{"compound": "Sr2RhNbO6", "space_group": "R-3", "method": "r2SCAN meta-GGA", "elastic constant (C15) [GPa]": -6.5}